formula, symmetry, case, functional, average electron effective mass [m0]
CaPb2P2, #194, -, r²SCAN+rVV10, 0.28
CaAlF5, #71, using the CaCoF5 cell parameters, r²SCAN, 0.60
Rb2CrO3, #15, -, r²SCAN+U, 8.80
LiTlPaSe3, #11, -, r²SCAN+rVV10, 5.90
MgTiV(PO4)3, #9, -, r²SCAN+U, 34.00
MgCdZn2O4, I-42m, -, GGA-PBEsol, 0.17
FrBi2F7, #65, -, r²SCAN, 0.64
MnHBr4, P-1, -, r²SCAN+U+rVV10, 3.10